First-principles data

PrZn (space group Cmcm) by GGA-PBE (remark: 4f moments left out) -> total spin moment 0.00 μB/formula unit